r2SCAN+rVV10 run on TiCa3Sr3S8 [R-3m], at 600 K finished: third-order force as a percentage of the second-order force for classical thermal displacements = 25, Γ_4ph as a percentage of Γ_total for heat-carrying phonons = 8, off-diagonal contribution to lattice thermal conductivity in percent = 15
r²SCAN run on FeSnB2O6 [R-3] finished: bulk elastic modulus = 165 GPa
HSE06 with spin–orbit coupling run on interface of AlxGa1−xAs (x = 0.8125) with InxGa1−xAs (x = 0.4375), strained to GaAs (001) finished: CBM of In0.4375Ga0.5625As relative to Al0.8125Ga0.1875As = -0.555 eV, VBM of Al0.8125Ga0.1875As relative to In0.4375Ga0.5625As = -0.628 eV, calculated Eg(Al0.8125Ga0.1875As) = 1.967 eV, calculated Eg(In0.4375Ga0.5625As) = 0.784 eV
r²SCAN run on Pd6Ca8Sr [R-3] finished: real part ε1 of the complex permittivity for 633 nm light = -7.0, Im(ε) at 633 nm = 9.5
r2SCAN+rVV10 run on alpha-MoHg2O4 [C2/c], at 300 K finished: κL along a in a single 100 nm grain = 1.6 W m-1 K-1, κL along b in a single 100 nm grain = 0.78 W m-1 K-1, lattice thermal conductivity along the c axis within a single 100 nm grain = 1.9 W m-1 K-1
r2SCAN+rVV10 run on RhW3P2 [I-4m2] finished: density ρ = 13.63 g/cm^3, signed distance to the hull of all other phases (positive above) = 44 meV atom⁻¹, crystal binding energy relative to isolated atoms = 6.74 eV/atom, density of states at the Fermi level = 0.39 per eV per atom
rMS-RPBEl run on La3TeO3 [R-3] (remark: doubtful: it includes the strain energy of another functional's geometry) finished: formation energy per atom = -2.82 eV/atom
r2SCAN+rVV10 run on InK2Sb [Pbcm] finished: total DOS at the Fermi energy calculated with SOC = 0.08 per eV per atom
HSE06@PBE run on CaBrCl [Cmmm] finished: calculated band gap Eg = 6.34 eV
HSE06 with spin–orbit coupling run on WO2F2 [Cmcm], electron carriers finished: S at carrier concentration 1e+18 cm⁻³ and T = 600 K = -644 μV K⁻¹, S at carrier concentration 1e+19 cm⁻³ and T = 600 K = -446 μV K⁻¹, S at carrier concentration 1e+20 cm⁻³ and T = 600 K = -248 μV K⁻¹, S at carrier concentration 1e+21 cm⁻³ and T = 600 K = -74 μV K⁻¹
r2SCAN+rVV10 run on AsS2 [P-1] finished: zz component of the As electric-field-gradient tensor in its principal axis system = -16.4 ×10²¹ V/m², As-site field-gradient asymmetry parameter = 0.24, As quadrupolar coupling constant CQ (absolute value) = 123 MHz, highest As NQR frequency = 62.2 MHz
PET-MAD-S 1.6 (machine-learned potential) run on AuAgPt2 [P2/m], -1% biaxial strain in the (001) plane finished: cell volume per atom = 16.0 A^3/atom